Computed values

1. hexagonal MoWTe₂Se₂ (No. 187), T/K = 300: r²SCAN+rVV10 median group velocity v_g of the heat carriers in the most thermally resistive direction 1.3 km/s, κ-weighted median phonon lifetime for transport along the least conductive direction 110 ps
2. orthorhombic Sn₃Ho₂Pb₃S₁₂ (No. 26): r²SCAN (remark: 4f levels left out) energy above the convex hull 8 meV per atom, mass per unit volume 6.10 g/cm3, E_form (SOC) -0.987 eV per atom [lab value: Sn3Ho2Pb3S12 (orthorhombic): density 6.222 g/cm³ (calculated from X-ray cell)]
3. rhombohedral LaRb₃Br₆ (No. 148): GGA-PBEsol ε(0) 5.9
4. orthorhombic IrFe₅Ti₆ (No. 71): r²SCAN rigidity modulus 82.3 GPa, E 190 GPa, Poisson ratio 0.15, mass per unit volume 7.81 g/cm3, bulk modulus under hydrostatic loading 90.5 GPa, universal elastic anisotropy index 0.01
5. Ba3Ga2 (P4/mbm), neutral Ga interstitial, 30-atom cell, Ba-rich: HSE (remark: doubtful: it includes the strain energy of another functional's geometry) E_form 0.40 eV
6. Mg2InOsO6 (R3): r²SCAN shifted to the HSE06 gap refractive index n (λ → ∞) 2.15, electronic contribution to the dielectric constant 4.61, index of refraction n for 589 nm light 2.26, long-wavelength birefringence 0.040, refractive-index anisotropy at 589 nm 0.069, photon energy hν at the 1 per micron onset of direct absorption 2.76 eV
7. cyclohexaselenium (Se), at 2 GPa: rVV10 lowest zone-center optical phonon frequency (negative if imaginary) 88.81 cm⁻¹
8. tetragonal In₃AgMg₄ (No. 123): r²SCAN absorptive part of the interband relative permittivity at 0.5 eV 94, absorptive part of the interband relative permittivity at 0.75 eV 60, absorptive part of the interband relative permittivity at 1 eV 47, absorptive part of the interband relative permittivity at 1.25 eV 40, absorptive part of the interband relative permittivity at 1.5 eV 26, absorptive part of the interband relative permittivity at 2 eV 12
9. langasite-type TaGa₃Sr₃Si₂O₁₄, T/K = 600: r²SCAN median MFP of heat-carrying phonons 5.2 nm, median v_g of heat-carrying phonons 2.4 km/s, median lifetime of the phonons responsible for heat conduction 2.1 ps
10. trigonal Ge₂Sb₂S₅ (No. 164): r²SCAN mass per unit volume 4.18 g/cm3, energy above the convex hull of competing phases 162 meV per atom, E_coh per atom 3.23 eV per atom
11. scheelite-type UGeO₄: r²SCAN+U rigidity modulus 73 GPa, E 194 GPa
12. TiRuIrSn (I-4m2): LAK cell volume per atom 16.1 A^3/atom
13. orthorhombic KH₂PO₄ (No. 43): r²SCAN rigidity modulus 16.7 GPa, E 41.9 GPa, Poisson ratio 0.26, mass per unit volume 2.33 g/cm3, bulk modulus under hydrostatic loading 28.8 GPa, universal elastic anisotropy index 2.4 [lab value: KH2PO4 (I-42d): Poisson's ratio 0.23 (single crystal), density 2.31 g/cm³ (single crystal); KH2PO4 (tetragonal, I-42d): bulk modulus 26.7 GPa (single crystal, 293 K, Reuss value from single-crystal elastic constants)]
14. orthorhombic Cu₂SrO₃ (No. 59): GGA-PBEsol mean density of states in a window of roughly ±0.4 eV centred on E_F 0.300 states/eV per atom
15. monoclinic Be₂B₂O₅ (No. 5): HSE calculated E_g (direct) 9.27 eV
16. trigonal Sc₆RbN₃S₄ (No. 164): r²SCAN rigidity modulus 75 GPa, E 184 GPa
17. monoclinic CsMgCl₃·6H₂O (No. 15): r²SCAN B/G 2.12, longitudinal elastic wave velocity (v_l) 3.86 km/s, transverse sound velocity 2.08 km/s, v_m 2.32 km/s, Debye temperature T_D 290 K, κ_min 0.79 W m⁻¹ K⁻¹
18. tetragonal K₃H₂F (No. 139): DD-r²SCANH calculated band-gap energy 7.23 eV
19. hexagonal AlGaTe₂ (No. 187): r²SCAN+rVV10 and r²SCAN (remark: signs depend on the cell's orientation) piezoelectric polarisation per unit strain, e22 0.11 C m⁻²
20. monoclinic PtHfCa₄O₈ (No. 10): v2-sregTM calculated min. direct gap 1.637 eV
21. monoclinic HfMn₂Se₆ (No. 12): r²SCAN+rVV10 largest magnetic moment from the spin density integrated over an atomic sphere 3.24 Bohr magnetons
22. tetragonal Co₈LuYb₃ (No. 115): HISS mean density of states in a window of roughly ±0.4 eV centred on E_F 0.342 states/eV per atom, DOS spin polarization near E_F -45.80 %, highest spin magnetic moment among all atomic sites 1.778 Bohr magnetons
23. orthorhombic VGaI₂Br (No. 62): r²SCAN+rVV10 CBM effective mass 0.87 m₀
24. Sr3Pd2O6 (C2/c), at 300 K: r²SCAN median MFP of heat-carrying phonons 32 nm, median v_g of heat-carrying phonons 2.8 km/s, median lifetime of the phonons responsible for heat conduction 9.8 ps